Computed values

Cu2V6O15 in P-1, triclinic by r2SCAN -> net moment 0.03 μB per atom
Hg2MnCl6 in C2/m, monoclinic by r2SCAN+U+rVV10 -> energy above hull 26 meV/atom, density 5.01 g/cm³, formation energy with spin-orbit coupling -1.024 eV/atom